Crystal & Space group & Case & Method & Result \\
\hline
BaSrPb & F-43m & - & PET-OMAD-S (machine-learned potential) & lowest optical phonon frequency at Γ (imaginary shown as negative) 77.21 1/cm; mean linear expansion coefficient α at 300 K 28.50 ×10⁻⁶ K⁻¹; macroscopic Grüneisen parameter at 300 K 1.814; constant-pressure heat capacity (Cp) at 300 K 77.58 J/(mol K); standard entropy at 298.15 K 165.21 J/(mol K) \\
Rh2CoHf & P4/mmm & - & r²SCAN & E_hull 47 meV/atom; cohesive energy (E_coh) 6.11 eV atom⁻¹; density of states at the Fermi energy 0.49 per eV per atom; bare Sommerfeld coefficient 4.56 mJ/(mol K²); density 12.51 g/cm³; E_form (SOC) -0.621 eV atom⁻¹ \\
SnSc2O5 & C2/c & - & PET-MAD, harmonic, on a structure that the potential relaxed and DFT didn't & upper edge divided by lower edge of the lowest-frequency gap in the phonon spectrum computed with a machine-learning force field (1 without a gap) 1; ZPE (MLIP) 68.6 meV/atom; MLIP vibrational entropy S_vib at 298 K 138.4 J/(mol K) \\
AuSr4N & I41/a & - & r²SCAN & E_hull 102 meV/atom; cohesive energy (E_coh) 3.10 eV atom⁻¹; density of states at the Fermi energy 0.38 per eV per atom; bare Sommerfeld coefficient 5.40 mJ/(mol K²); density 4.66 g/cm³; E_form (SOC) -0.538 eV atom⁻¹ \\
GaPt2SrGe & P4/nmm & - & r²SCAN & E_hull 0.0 meV/atom; cohesive energy (E_coh) 4.87 eV atom⁻¹; density of states at the Fermi energy 0.54 per eV per atom; bare Sommerfeld coefficient 6.35 mJ/(mol K²); density 10.45 g/cm³; E_form (SOC) -0.873 eV atom⁻¹ \\
V3CoN2 & P63/mmc & on the lattice of V3ZnN2 & PBEsol+DMFT & electronic heat capacity coefficient 26.064 mJ/(mol K²) \\
YMgAu2 & Fm-3m & - & r²SCAN & E_hull 9 meV/atom; cohesive energy (E_coh) 3.98 eV atom⁻¹; density of states at the Fermi energy 0.47 per eV per atom; bare Sommerfeld coefficient 4.44 mJ/(mol K²); density 10.27 g/cm³; E_form (SOC) -0.828 eV atom⁻¹ \\
Al2Cu3Co2 & R3m & (11-20) facet, 3.9 Å thick layer & PBEsol+DMFT & electronic heat capacity coefficient 85.47 mJ/(mol K²) \\